When MnCo$_4$AgSe$_8$ [F-43m] is calculated with PET-OMat-S (machine-learned potential), the unit cell volume (Z = 4) is 1078 Å³.
When wurtzite AlSb is calculated with DFT-PBEsol, the unit cell volume (Z = 2) is 117.3 Å³.
We ran DFT-PBEsol on WTiZrC [P-6m2] and found that its unit cell volume (Z = 2) is 116.5 Å³.
When Pt$_2$Si [Immm] is calculated with DFT-HSE06, the unit cell volume is 85.81 Å³ and the number of formula units Z is 2.